Simulation summary

AgPd₄Sc₃ (R3̄m) by r2SCAN => energy above hull 20 meV/atom, cohesive energy 4.70 eV/atom, states at Fermi level 0.62 per eV per atom, unenhanced Sommerfeld coefficient 11.60 mJ/(mol K²), density 8.05 g/cm³
Ta4AlC2As (P-6m2) by r2SCAN => energy above hull 92 meV/atom, cohesive energy 7.28 eV/atom, states at Fermi level 0.32 per eV per atom, unenhanced Sommerfeld coefficient 6.08 mJ/(mol K²), density 12.34 g/cm³, formation energy with spin-orbit coupling -0.587 eV/atom
Al₂Pd₇Sr₃ (R3̄m) by r2SCAN => energy above hull 0.0 meV/atom, cohesive energy 4.21 eV/atom, states at Fermi level 0.35 per eV per atom, unenhanced Sommerfeld coefficient 10.0 mJ/(mol K²), density 7.53 g/cm³
Cr₆MgGe₆ (Amm2) by r2SCAN => energy above hull 13 meV/atom, cohesive energy 3.57 eV/atom, states at Fermi level 0.25 per eV per atom, unenhanced Sommerfeld coefficient 7.8 mJ/(mol K²), density 6.39 g/cm³
HfRu6Ga5 (Cmmm) by r2SCAN => energy above hull 0.0 meV/atom, cohesive energy 5.32 eV/atom, states at Fermi level 0.78 per eV per atom, unenhanced Sommerfeld coefficient 22.0 mJ/(mol K²), density 11.18 g/cm³, formation energy with spin-orbit coupling -0.463 eV/atom
NaCu3MnSe4 (P-43m) by r2SCAN => energy above hull 75 meV/atom, cohesive energy 3.40 eV/atom, states at Fermi level 0.32 per eV per atom, unenhanced Sommerfeld coefficient 6.75 mJ/(mol K²), density 4.89 g/cm³
La₄AsPTe₂ (P2/m) by r2SCAN+rVV10 => energy above hull 0.0 meV/atom, cohesive energy 5.48 eV/atom, states at Fermi level 0.44 per eV per atom, unenhanced Sommerfeld coefficient 8.24 mJ/(mol K²), density 6.14 g/cm³, formation energy with spin-orbit coupling -1.907 eV/atom
Ag₂Pd₃Sr₈ (Cmmm) by r2SCAN => energy above hull 77 meV/atom, cohesive energy 2.82 eV/atom, states at Fermi level 0.48 per eV per atom, unenhanced Sommerfeld coefficient 14.7 mJ/(mol K²), density 4.65 g/cm³